r2SCAN with HSE06 band edges run on Mg4P6N12S (space group I-43m), Tb on Mg's site finished: unpaired electrons outside 4f shells (charge +1) = 0.00, unpaired electrons outside 4f shells (charge 0) = 1, unpaired electrons outside 4f shells (charge -1) = 0.00, unpaired electrons outside 4f shells (charge -3) = 0.00